[r2SCAN] Cu3Sb (tricopper antimonide) (Fm-3m), Mössbauer hyperfine parameters of 121Sb: isomer shift at Sb nuclei (InSb standard) = 0.65 mm/s, Sb quadrupole coupling constant = 0.00 mm/s
[r2SCAN] BaSbO2Cl (Cmcm), Mössbauer hyperfine parameters of 121Sb: isomer shift at Sb nuclei (InSb standard) = -2.45 mm/s, Sb quadrupole coupling constant = 13.23 mm/s, Vzz(Sb) = -30.2 ×10²¹ V/m², ηQ(Sb) = 0.27
[r2SCAN] Na3SbO3 (I-43m), 121Sb Mössbauer spectrum: isomer shift at Sb nuclei (InSb standard) = -0.33 mm/s, Sb quadrupole coupling constant = 12.37 mm/s, Vzz(Sb) = -28.2 ×10²¹ V/m², ηQ(Sb) = 0.00
[r2SCAN] RhSbO4 (Imma), Mössbauer hyperfine parameters of 121Sb: isomer shift at Sb nuclei (InSb standard) = 4.69 mm/s, Sb quadrupole coupling constant = 7.36 mm/s, Vzz(Sb) = -16.8 ×10²¹ V/m², ηQ(Sb) = 0.61
[r2SCAN+rVV10] Sr2Pt4Bi3Sb (P-4m2), Mössbauer hyperfine parameters of 121Sb: isomer shift at Sb nuclei (InSb standard) = -0.10 mm/s, Sb quadrupole coupling constant = 4.16 mm/s, Vzz(Sb) = -9.49 ×10²¹ V/m², ηQ(Sb) = 0.00
[r2SCAN] Ag6InSb (P4/mmm), Mössbauer hyperfine parameters of 121Sb: isomer shift at Sb nuclei (InSb standard) = -1.26 mm/s, Sb quadrupole coupling constant = -1.24 mm/s, Vzz(Sb) = 2.83 ×10²¹ V/m², ηQ(Sb) = 0.00
[r2SCAN+rVV10] EuMn2Sb2 (P-3m1), Mössbauer hyperfine parameters of 121Sb: isomer shift at Sb nuclei (InSb standard) = 1.66 mm/s, ηQ(Sb) = 0.00